## Ca₂Ir₃PtSn₄ [P4̄m2, tetragonal]
r2SCAN results
imaginary part of the interband dielectric function at 3 eV: 8.3
imaginary part of the interband dielectric function at 5 eV: 6.4

## TiIrSi [P6̄2m, hexagonal]
r2SCAN results
Drude plasma frequency: 2.34 eV
rms Fermi velocity ⟨v_F²⟩^(1/2): 2.17 ×10⁵ m/s
interconnect figure of merit ρλ: 21.3 ×10⁻¹⁶ Ω m²
ω_p,min: 1.93 eV
plasma frequency along the direction where it is highest: 2.99 eV
ρ × λ (best axis): 14.1 ×10⁻¹⁶ Ω m²

## ordered W₀.₂₅Mo₀.₇₅S₂ [P6̄m2, hexagonal], applied [11̄00]–[0001] shear of +3.38%
rVV10 results
frequency of the lowest Γ-point optical mode (negative values denote imaginary frequencies): 12.84 1/cm

## C₁₃H₁₃FN₂OS [P1̄, triclinic]
r2SCAN+rVV10 results
distance between the nearest carbon and sulfur atoms: 1.68 Å

## TaAgZnIn [P4mm], on the lattice of ZrAgZnIn
HISS results
DOS within ~0.2 eV of E_F: 0.305 states/eV per atom
mean magnitude of the group velocity on the Fermi surface: 5.908 10⁵ m/s

## Cu₃Ag₂Al₈ [Cmmm, orthorhombic]
r2SCAN results
L* value: 81
color coordinate a*: -3
CIE 1976 b* coordinate: -6
C*_ab: 6

## FrRb₂TaO₄ [I4̄2m, tetragonal], (001) plane strained biaxially by -1%
HSE06 results
computed VBM–CBM gap: 4.8 eV

## cubic antiperovskite Sr₃NSb
PBEsol results
average volume per atom: 27 Å^3/atom

## FeGa₅ [I4/mcm, tetragonal]
r2SCAN results
stiffness coefficient c11: 145 GPa
stiffness coefficient c12: 40.2 GPa
stiffness coefficient c13: 50.6 GPa
stiffness coefficient c33: 172 GPa
stiffness coefficient c44: 30.3 GPa
stiffness coefficient c66: 51.4 GPa

## BaCaMg4As4 [Cmmm]
LDA results
computed VBM–CBM gap: 0.4 eV

## Ga₂Al₂BAs₅ [R3m, rhombohedral]
PBEsol results
average volume per atom: 21 Å^3/atom

## Na₂AgICl₆ [P1, triclinic]
r2SCAN+rVV10 results
mean Bader atomic volume of sodium: 9.8 Å^3
mean Bader atomic volume of silver: 19.4 Å^3
mean Bader atomic volume of iodine: 28.3 Å^3
mean Bader atomic volume of chlorine: 33.0 Å^3

## Mg8Cu2Zn [Immm]
r2SCAN results
imaginary part of the interband dielectric function at 3 eV: 6.0
imaginary part of the interband dielectric function at 5 eV: 1.6

## NaAg₂PtCl₈ [P2/m, monoclinic]
r2SCAN+rVV10 results
absolute value of the spin moment μ_S at the Ag site (SOC included): 0.17 μ_B

## Ba₈Bi₄OF₂ [I4/mmm, tetragonal]
r2SCAN+SOC results
remark: The undoped crystal's own electrons and holes change the coefficient by 10 μV/K or more up to 10¹⁹ per cm³ at 300 K, up to 10¹⁹ at 600 K and up to 10²⁰ at 900 K, and the second set's often at heavier doping and lower temperature too. Those values hang on the gap, and on giving electrons and holes the same relaxation time. r2SCAN usually makes a gap too narrow. HSE06 gives these bands a gap of 0.38 eV
relaxation-time-normalized electrical conductivity of the undoped crystal at 300 K: 0.78 ×10¹⁸ per Ω m s
relaxation-time-normalized electrical conductivity of the undoped crystal at 600 K: 2.2 ×10¹⁸ per Ω m s
relaxation-time-normalized electrical conductivity of the undoped crystal at 900 K: 3.6 ×10¹⁸ per Ω m s

## Hf2FePd [P4/mmm]
r2SCAN results
DOS at E_F with SOC: 0.76 per eV per atom

## HfTi₂Pd₄As₄ [Pm, monoclinic]
HSE06+SOC results
thermopower S (undoped, best-conducting direction, 300 K): 10 uV/K
thermopower S (undoped, best-conducting direction, 600 K): 18 uV/K
thermopower S (undoped, best-conducting direction, 900 K): 30 uV/K
Seebeck coefficient α without doping (second most conductive axis, T = 300 K): 0 uV/K
Seebeck coefficient α without doping (second most conductive axis, T = 600 K): -6 uV/K
Seebeck coefficient α without doping (second most conductive axis, T = 900 K): -3 uV/K

## Ba₃La₂Y₂O₉ [R3, rhombohedral]
PBEsol results
conduction-band effective mass: 0.52 m_0

## CaMg₂ZnF₈ [Cmmm, orthorhombic], 300 K
r2SCAN results
lattice thermal conductivity (κ_l) along [100]: 6.5 W/(m·K)
κ_ph ∥ b: 4.8 W/(m·K)
c-axis lattice thermal conductivity: 7.7 W/(m·K)

## RaAgAmSe₃ [Cmcm, orthorhombic]
r2SCAN+rVV10 results
average volume per atom: 28 Å^3/atom

## PtSnS [Pca2₁, orthorhombic]
PET-MAD-S 1.6 (machine-learned potential) results
G_VRH: 67.32 GPa
VRH Young's modulus: 168.9 GPa
Poisson's ratio (Hill): 0.255
polycrystalline longitudinal sound velocity: 4.570 km s⁻¹
polycrystalline shear wave velocity: 2.622 km s⁻¹
elastic Debye temperature θ_D: 321.9 K

## amorphous Al2O3, Ti on Al's site, mean over sites, Fermi level at the valence band's top, against ω-Ti and fcc Al
r2SCAN results
remark: the same calculation in HSE06 failed its lab check; a learned potential made the glass
ΔH_f of the defect, charge state +1: -1.69 eV
ΔH_f of the defect, charge state 0: 1.06 eV
ΔH_f of the defect, charge state -1: 5.36 eV

## rutile VO₂, substitutional yttrium on the vanadium site, 1 out of 8
r2SCAN results
lattice constant a: 4.580 Å
c-axis lattice parameter: 2.943 Å
mean dopant-site bond length (CN = 6): 2.199 Å
relative variation of the volume per atom: 5.809 %

## La₃Sn₇ [Cmmm, orthorhombic]
r2SCAN results
intrinsic resistivity at 300 K: 83 micro-ohm cm